formula, functional, remark, result
YSi2(001) (I41/amd) on top of Cu3Sn(001) (Pmmn), r2SCAN+rVV10, -, work of separation (WoS) 1.88 J m⁻²; closest atomic contact across the interface 2.27 angstrom; work function difference (YSi2 minus Cu3Sn) -0.10 eV
Ge(100) (Fd-3m) on top of MgSiN2(100) (Pna21), r2SCAN+rVV10, -, work of separation (WoS) 1.69 J m⁻²; closest atomic contact across the interface 1.90 angstrom; interfacial dipole energy 0.654 eV
Fm-3m TaN(100) on F-43m InSb(100), r2SCAN+rVV10, this method failed a lab check: work of separation, work of separation (WoS) 1.11 J m⁻²
LiPd(0001) (P-6m2) on top of ZrC(100) (Fm-3m), r2SCAN+rVV10, -, work of separation (WoS) 2.22 J m⁻²; closest atomic contact across the interface 2.10 angstrom; work function difference (LiPd minus ZrC) 1.15 eV
TiAl(110) (P4/mmm) on top of Cu2ZnSnSe4(100) (I-4), r2SCAN+rVV10, this method failed a lab check: work of separation, work of separation (WoS) 2.13 J m⁻²
TaSi2(0001) (P6422) on top of PtS2(0001) (P-3m1), r2SCAN+rVV10, this method failed a lab check: work of separation, work of separation (WoS) 1.26 J m⁻²
AlInN2(010) (Pmc21) [wurtzite (10-10)] on top of SrWO4(101) (I41/a), r2SCAN+rVV10, -, work of separation (WoS) 0.90 J m⁻²; closest atomic contact across the interface 2.21 angstrom; interfacial dipole energy 1.56 eV
IrO2(101) (P42/mnm) on top of Rh(111) (Fm-3m), r2SCAN+rVV10, -, work of separation (WoS) 3.13 J m⁻²; closest atomic contact across the interface 1.96 angstrom; work function difference (IrO2 minus Rh) 0.10 eV
HfPdSn(110) (F-43m) on top of GeS(100) (Pnma), r2SCAN+rVV10, -, work of separation (WoS) 1.33 J m⁻²; closest atomic contact across the interface 2.50 angstrom; interfacial dipole energy 0.10 eV
NiO(100) (Fm-3m) on top of InGaP2(001) (P-4m2) [zincblende (100)], r2SCAN+rVV10, -, work of separation (WoS) 1.12 J m⁻²; closest atomic contact across the interface 1.94 angstrom; interfacial dipole energy -0.654 eV
Cu(001) on GeO2(0001) (quartz structure), r2SCAN+rVV10, this method failed a lab check: a work of adhesion's change between two substrates, interfacial cleavage energy 0.46 J m⁻²; interfacial work of adhesion (bounded above by 2γ of the metal) 0.46 J m⁻²; contact angle (CA) 140 °
P42/mnm CrO2(110) on I41/amd Mo2N(001), r2SCAN+rVV10, -, work of separation (WoS) 3.19 J m⁻²; closest atomic contact across the interface 2.06 angstrom; work function difference (CrO2 minus Mo2N) 2.25 eV
"Cu3NbSe4(110) (P-43m) on top of RbCl(100) (Fm-3m), coincidence cell 2", r2SCAN+rVV10, -, work of separation (WoS) 0.491 J m⁻²; closest atomic contact across the interface 2.22 angstrom; interfacial dipole energy 1.17 eV
CaSO4(100) (Cmcm) on top of TbVO4(100) (I41/amd), r2SCAN+rVV10, -, work of separation (WoS) 1.20 J m⁻²; closest atomic contact across the interface 2.29 angstrom; interfacial dipole energy -0.191 eV
"TiN(100) (Fm-3m) on top of Tb2O2Te(101) (I4/mmm), coincidence cell 2", r2SCAN+rVV10, this method failed a lab check: work of separation, work of separation (WoS) 0.853 J m⁻²
Mg(10-10) (P63/mmc) on top of CuBS2(101) (I-42d), r2SCAN+rVV10, this method failed a lab check: work of separation, work of separation (WoS) 1.34 J m⁻²